{"compound": "BiAs", "space_group": "R3m, No. 160", "method": "rev-vdW-DF2", "conventional cell volume (hexagonal axes, Z = 3) [Å³]": 169.7}
{"compound": "Sr8NiCu2", "space_group": "C2/m", "method": "r²SCAN+rVV10", "unit cell volume (Z = 2) [Å³]": 918.9}
{"compound": "KTlRuF6", "space_group": "I-4m2", "method": "r²SCAN", "conventional cell volume [Å³]": 300.1, "number of formula units Z": 2, "volume per atom [Å³]": 16.67}
{"compound": "Ba2Pa2O7", "space_group": "R-3m, No. 166", "method": "r²SCAN", "unit cell volume (hexagonal axes, Z = 3) [Å³]": 777.1, "volume per atom [Å³]": 23.55}
{"compound": "NbCo2Sn", "space_group": "Fm-3m", "method": "PBEsol", "volume of the unit cell (16 atoms) [Å³]": 225.4, "volume per atom [Å³]": 14.09}
{"compound": "In2PTe", "space_group": "P4/mmm, No. 123", "method": "PBEsol", "unit cell volume [Å³]": 98.97, "number of formula units Z": 1, "volume per atom [Å³]": 24.74}
{"compound": "Cu2PbSeS2", "space_group": "Cc, No. 9", "method": "LDA", "conventional cell volume [Å³]": 514.0, "number of formula units Z": 4}
{"compound": "SnSiO4", "space_group": "I-4", "method": "PBEsol", "volume of the conventional unit cell [Å³]": 212.8, "number of formula units Z": 2}
{"compound": "Li2MnSiO4", "space_group": "Pmn21, No. 31", "method": "PBE+U", "unit cell volume [Å³]": 174.1, "number of formula units Z": 2}
{"compound": "zircon LuVO4", "method": "PBE", "unit cell volume [Å³]": 314.6, "number of formula units Z": 4, "volume per atom [Å³]": 13.11}
{"compound": "hexagonal FeTe", "space_group": "P63/mmc", "method": "SevenNet-0 (machine-learned potential)", "remark": "doubtful: it relaxed to a cell whose proportions differ from the given one's by over 8%", "conventional cell volume (Z = 2) [Å³]": 73.19}
{"compound": "Al3P2As", "space_group": "Imm2", "method": "PET-OMat-S (machine-learned potential)", "volume of the conventional unit cell [Å³]": 260.5, "number of atoms in the cell": 12, "volume per atom [Å³]": 21.71}
{"compound": "rock-salt RbBr", "space_group": "Fm-3m", "method": "rSCAN", "cell volume (8 atoms) [Å³]": 331.3}
{"compound": "Si2Ge3C", "space_group": "Imm2, No. 44", "method": "PBEsol", "unit cell volume (12 atoms) [Å³]": 213.2, "volume per atom [Å³]": 17.77}
{"compound": "Y2Zr2O7", "space_group": "Fd-3m, No. 227", "method": "r²SCAN", "volume of the unit cell (Z = 8) [Å³]": 1155}
{"compound": "BiSbV2O8", "space_group": "P2, No. 3", "method": "SevenNet-0+D3(BJ) (machine-learned potential)", "cell volume V (Z = 1) [Å³]": 185.1}
{"compound": "Ag3VO4", "space_group": "C2/c, No. 15", "method": "PET-OMat-S (machine-learned potential)", "volume of the conventional unit cell (Z = 4) [Å³]": 489.5, "volume per atom [Å³]": 15.30}
{"compound": "C32H26N2", "space_group": "P-1, No. 2", "method": "r²SCAN+rVV10", "unit cell volume [Å³]": 560.4, "number of atoms in the cell": 60}
{"compound": "SrRhPdGe2", "space_group": "I-4m2", "method": "r²SCAN", "volume of the conventional unit cell (10 atoms) [Å³]": 194.2}
{"compound": "KNa2Au3P2", "space_group": "R-3m", "method": "PET-OMAD-S+D3(BJ) (machine-learned potential)", "unit cell volume (hexagonal axes) [Å³]": 507.9, "number of formula units Z": 3, "volume per atom [Å³]": 21.16}
{"compound": "Fr2NaAt", "space_group": "P4/mmm, No. 123", "method": "r²SCAN+rVV10", "unit cell volume (4 atoms) [Å³]": 246.7}
{"compound": "Ba2Bi3", "space_group": "Immm, No. 71", "method": "PBEsol", "unit cell volume [Å³]": 375.5, "number of atoms in the cell": 10}
{"compound": "SnMo2S4Te2", "space_group": "P3m1", "method": "rev-vdW-DF2", "unit-cell volume [Å³]": 201.1, "number of formula units Z": 1, "volume per atom [Å³]": 22.35}
{"compound": "BN", "space_group": "P-6m2, No. 187", "method": "LDA", "cell volume V (4 atoms) [Å³]": 34.41}